According to HSEsol, a (10-10) slab of GaNi2Sc4Zn (space group R-3m) (3.9 Å film) has an average DOS within approximately ±0.2 eV of the Fermi level of 0.748 states/eV per atom.
At the HSE06 level, Rb5YBi4Te2Se8 (space group R-3m) shows a calculated band gap of 0.67 eV.